MgGa2Te4 in Aem2 by HSE12 (remark: doubtful: it includes the strain energy of another functional's geometry) -> energy relative to the I-42m ordering -12.32 meV atom⁻¹